Computed values

r2SCAN with spin–orbit coupling gives AlTe [C2/m] a valence spin splitting of 0.00 meV, a valence spin splitting coefficient α of 0.00 eV Å, a conduction spin splitting of 0.00 meV and a conduction spin splitting coefficient α of 0.00 eV Å.
r2SCAN+rVV10 predicts that amorphous 71Al2O3–29Nb2O5 (mol%) (remark: a learned potential made the glass; this method failed its lab check; its conductivities tend to be low) has a Allen-Feldman thermal conductivity (600 K) of 1.37 W/(m K).
r2SCAN+rVV10 with HSE06 band edges predicts that silicon on the sulfur site in Ac3Si2S8I [C2/c] (site 8f at 0.22 0.43 0.41) (remark: further charges may be stable) has a zero phonon line (hole capture at charge -1) of 2.15 eV, a relaxation energy (hole capture at charge -1) of 0.92 eV, a mean phonon energy (hole capture at charge -1) of 20 meV, a classical barrier to nonradiative capture (hole capture at charge -1) of 0.41 eV, an emission peak if radiative (hole capture at charge -1) of 1.23 eV and an emission width at 300 K (hole capture at charge -1) of 0.53 eV.
r²SCAN predicts that GeSiO4 [I-4] has a rms displacement along one axis (O, 0 K) of 6.1 pm, a rms displacement along one axis (O, 300 K) of 11.1 pm, a rms displacement along one axis (Si, 0 K) of 4.3 pm, a rms displacement along one axis (Si, 300 K) of 8.6 pm, a rms displacement along one axis (Ge, 0 K) of 3.8 pm and a rms displacement along one axis (Ge, 300 K) of 8.6 pm.
r2SCAN+DMFT at 600 K with no U on the anions, paramagnetic gives BaTcO3 [Pm-3m] (double counting: following, bands: r2scan, kelvin: 600) a paramagnet's gap by DMFT of 0.0 eV, a paramagnet's largest lasting local moment along one axis by DMFT of 0.77 μB and a largest instantaneous local moment along one axis by DMFT of 1.82 μB.
r2SCAN+rVV10 shifted to the HSE06 gap predicts that Ba5Sn2P6 [Pbam] has a computed onset above band gap of 0.31 eV, an onset of direct absorption at 10 per μm of 2.09 eV, a direct absorption at 589 nm of 10 per μm and an efficiency of an ideal solar cell 0.5 μm thick by direct absorption of 20.2 %.
r²SCAN gives Rh2GaAl8 [C2/m] an elastic constant (C11) of 218 GPa, an elastic constant (C12) of 91.3 GPa, an elastic constant (C13) of 75.4 GPa, an elastic constant (C22) of 165 GPa, an elastic constant (C23) of 81.3 GPa and an elastic constant (C33) of 239 GPa.
r2SCAN with HSE06 band edges predicts that N on O's site in Sr6CaZr(BO3)6 [R-3] (site 18f at 0.04 0.16 0.38, in the growth that favours it most) has a formation energy with Fermi level in mid gap of 1.75 eV.
r²SCAN predicts that ScIn [P4/mmm] has a volume of 22.3 Å³ per atom.
mBJ predicts that Ba2ZrSnN4 [I-4] has a computed band gap of 3.22 eV.
r2SCAN with HSE06 band edges gives LuSn on amorphous HfO2 (remark: a learned potential made the glass; doubtful) a hole barrier of 4.58 eV.
PBEsol gives Nb8AsP7 [Cmm2] (+0.8% biaxial strain in the (010) plane) a volume of 15.9 Å³ per atom.
r²SCAN gives Mg3Hg2ZnS6 [P3m1] a lowest optical phonon at the zone centre (negative if imaginary) of 18.87 cm⁻¹.
r²SCAN predicts that ScPt5Ge [P4/mmm] has a states at the Fermi level of 0.30 per eV per atom.
r²SCAN gives La2MnO4 [I4/mmm] (remark: not the ground state) an energy of formation of -3.13 eV per atom.
LDA predicts that CsMg4PAs2 [P4/mmm] has a lowest optical phonon at the zone centre (negative if imaginary) of 46.54 cm⁻¹.